Computed values

DFT (r2SCAN) gives Li$_{2}$InNpO$_{6}$ (No. 146) an EFG tensor eigenvalue V$_{zz}$ for In of -0.157 ×10²¹ V/m², an asymmetry parameter of the electric field gradient at In of 0.00, an In NQCC (absolute value) of 2.94 MHz, a highest nuclear quadrupole resonance frequency of indium of 0.489 MHz, an EFG tensor eigenvalue V$_{zz}$ for Np of -5.68 ×10²¹ V/m² and an asymmetry parameter of the electric field gradient at Np of 0.00.